Computed values

BaAl4S7 in Pmn21, Ba vacancy defect, Δμ at the growth limit of lowest defect ΔHf; r²SCAN with HSE06 band edges (remark: further charges may be stable); formation energy with Fermi level in mid gap: 0.04 eV
monoclinic Y2O3, Li interstitial, Δμ at the growth limit of lowest defect ΔHf; r²SCAN with HSE06 band edges (remark: further charges may be stable); formation energy with Fermi level in mid gap: -0.53 eV
Ba2Bi2O5 in P21/c, N dopant on an O site, 2a site at x = 0, y = 0, z = 0, growth conditions giving the lowest defect formation energy; r²SCAN with HSE06 band edges (remark: further charges may be stable); formation energy with Fermi level in mid gap: 3.16 eV
MgGeTeO6 in P-31c, O vacancy defect, chemical potentials set by the host's decomposition products; r²SCAN with HSE06 band edges (remark: further charges may be stable); formation energy with Fermi level in mid gap: 2.29 eV
MgCuAs in P4/nmm, Ni dopant on a Mg site, Δμ at the growth limit of lowest defect ΔHf; r²SCAN with HSE06 band edges; formation energy with Fermi level in mid gap: 1.37 eV
Sr2ZnPdO5 in Cmc21, Li dopant on a Sr site, 4a site (0, 0.1, 0), in equilibrium with the host's decomposition products; r²SCAN with HSE06 band edges; formation energy with Fermi level in mid gap: 1.18 eV
NbFeSb in F-43m, As on Sb's site, in the growth that favours it most; r²SCAN with HSE06 band edges; formation energy with Fermi level in mid gap: 0.52 eV
Cu2AlBSe4 in I-4, antisite Al on the B sublattice, Δμ at the growth limit of lowest defect ΔHf; r²SCAN with HSE06 band edges; formation energy with Fermi level in mid gap: 0.05 eV
Zr3N4 in Pnma, N vacancy defect, 4c position, (x, y, z) = (0.01, 0.25, 0.77), μi fixed by equilibrium with the crystal's decomposition products; r²SCAN with HSE06 band edges (remark: further charges may be stable); formation energy with Fermi level in mid gap: 0.79 eV
ordered CdSe0.25S0.75 in R3m, interstitial S, Δμ at the growth limit of lowest defect ΔHf; r²SCAN+rVV10 with HSE06 band edges; formation energy with Fermi level in mid gap: 1.56 eV
KGaH4 in Pnma, Ba dopant on a K site, chemical potentials set by the host's decomposition products; r²SCAN with HSE06 band edges; formation energy with Fermi level in mid gap: -0.37 eV
rock-salt YN in Fm-3m, Hf on Y's site, in the growth that favours it most; r²SCAN with HSE06 band edges (remark: further charges may be stable; Its formation energy is below zero at every Fermi level, so either the crystal takes up this defect in bulk, or a competing phase that would limit it isn't listed); formation energy with Fermi level in mid gap: -0.98 eV
MgCdO2 in R-3m, Mg vacancy, in the growth that favours it most; r²SCAN with HSE06 band edges; formation energy with Fermi level in mid gap: 2.91 eV
skutterudite Rh2Ge3Se3, S dopant on a Se site, Wyckoff site 18f, x = 0.02, y = 0.19, z = 0.33, optimal growth conditions for forming this defect; r²SCAN with HSE06 band edges; formation energy with Fermi level in mid gap: 0.12 eV
BaV2TeO8 in P21/c, Sb dopant on a Te site, Δμ at the growth limit of lowest defect ΔHf; r²SCAN with HSE06 band edges (remark: further charges may be stable); formation energy with Fermi level in mid gap: 0.67 eV
InN, Mg dopant on an In site, chemical potentials set by the host's decomposition products; r²SCAN with HSE06 band edges; formation energy with Fermi level in mid gap: 1.49 eV
CsNbB2O6 in Pmn21, Si dopant on a B site, Δμ at the growth limit of lowest defect ΔHf; r²SCAN with HSE06 band edges; formation energy with Fermi level in mid gap: -0.28 eV
PbSb2O6-type CaSb2O6, Cl dopant on an O site, Δμ at the growth limit of lowest defect ΔHf; r²SCAN with HSE06 band edges (remark: further charges may be stable); formation energy with Fermi level in mid gap: 1.16 eV
ordered AgGaSe0.5S1.5 in C2, F dopant on a Se site, Δμ at the growth limit of lowest defect ΔHf; r²SCAN with HSE06 band edges; formation energy with Fermi level in mid gap: 1.19 eV
Mg2ZnSe2S in Cmc21, Li dopant on a Zn site, Δμ at the growth limit of lowest defect ΔHf; r²SCAN with HSE06 band edges (remark: further charges may be stable); formation energy with Fermi level in mid gap: 0.09 eV
La2Zr2O7 in C2/m, Cl dopant on an O site, 2c site at fractional coordinates (0, 0, 0.5), growth optimized for forming this defect; r²SCAN with HSE06 band edges; formation energy with Fermi level in mid gap: -0.11 eV
Cs2I4O11 in P21/c, Sr on Cs's site, site 4e at 0.37 0.25 0.43, in equilibrium with the phases into which the crystal would decompose; r²SCAN with HSE06 band edges; formation energy with Fermi level in mid gap: 1.94 eV
AgGaSiSe4 in I-4, Ga vacancy defect, Δμ at the growth limit of lowest defect ΔHf; r²SCAN+rVV10 with HSE06 band edges (remark: further charges may be stable); formation energy with Fermi level in mid gap: 1.39 eV
InGaAlSb3 in Imm2, Mg dopant on a Ga site, Δμ at the growth limit of lowest defect ΔHf; r²SCAN+rVV10 with HSE06 band edges; formation energy with Fermi level in mid gap: 0.25 eV